L12 Fe₃Au
functional: WC
total spin moment: 7.51 μB/formula unit

MgCr₂SnO₆ in No. 146
functional: DFT-r2SCAN
remark: another spin order may be lower
total spin moment: 6.0 μB/formula unit

KLiS in No. 129
functional: HSEsol
total spin moment: 0.00 μB/formula unit

BiAs₃O₆ in No. 62
functional: r2SCAN+rVV10
total spin moment: 0.00 μB/formula unit

La₂CuSi in No. 38
functional: DFT-r2SCAN
total spin moment: 0.9 μB/formula unit

CrMnAsF in No. 59
functional: r2SCAN+rVV10
total spin moment: 0.09 μB/formula unit

Co2SiP4S in C2/m
functional: DFT-PBE
total spin moment: 0.00 μB/formula unit

TiNb₅Sn₂ in No. 115
functional: DFT-r2SCAN
total spin moment: 0.00 μB/formula unit

AcPo in No. 225
functional: r2SCAN+rVV10
total spin moment: 0.00 μB/formula unit

NiRh₂O₄ in No. 74
functional: DFT-r2SCAN
total spin moment: 0.00 μB/formula unit

FePt in No. 12
functional: DFT-PBEsol
total spin moment: 3.20 μB/formula unit

Ta5Te2 in I4/mmm
functional: r2SCAN+rVV10
total spin moment: 0.00 μB/formula unit

B2 YIn in Pm-3m
functional: DFT-PBE
total spin moment: 0.00 μB/formula unit

SrNi₇Al₆O₁₈ in No. 2
functional: r2SCAN+U
remark: the magnetic order is undecided
total spin moment: 2.00 μB/formula unit

KNaPb2Se3 in P-1
functional: r2SCAN+rVV10
total spin moment: 0.00 μB/formula unit

ScInS3 in Cmc21
functional: r2SCAN+rVV10
total spin moment: 0.00 μB/formula unit